Calculated properties

Formula; Space group; Theory; Result
monoclinic Mg4ZnO5; C2/m, #12; HSE06+D3; "cell volume V 181.0 Å³; number of formula units Z 2"
tetragonal Re2AlGaSi2; P4mm, #99; r2SCAN; "conventional cell volume 81.21 Å³; number of formula units Z 1"
orthorhombic In2AlGaAsSb3; Amm2, #38; LDA; "unit cell volume 472.5 Å³; number of atoms in the cell 16"
rhombohedral Li2SrMgF6; R3, #146; r2SCAN; unit cell volume (hexagonal axes, 30 atoms) 337.8 Å³
orthorhombic La2CoO4; Cmce; r2SCAN+U; "conventional cell volume 390.0 Å³; number of atoms in the cell 28"
Mg3P2; P-3m1; PET-OMAD-S (machine-learned potential); "unit cell volume 96.12 Å³; number of formula units Z 1"
PbAl7; R-3m; LDA; volume of the unit cell (hexagonal axes, 24 atoms) 435.8 Å³
Sc2SnAs; R-3m; r2SCAN+D3(BJ)-ATM; "volume of the conventional unit cell (hexagonal axes) 269.0 Å³; number of atoms in the cell 12; volume per atom 22.41 Å³"
Si3GeSn2; Imm2; PBEsol; "volume of the unit cell 298.9 Å³; number of formula units Z 2"
monoclinic BaAuO2; C2/m, #12; r2SCAN; "volume of the unit cell 186.2 Å³; number of atoms in the cell 8"
BeCd3Te4; I-42m; r2SCAN; "unit cell volume (16 atoms) 505.0 Å³; volume per atom 31.57 Å³"
tetragonal Be2CuScTe4; I-42m, #121; r2SCAN; "cell volume V 423.6 Å³; number of atoms in the cell 16; volume per atom 26.48 Å³"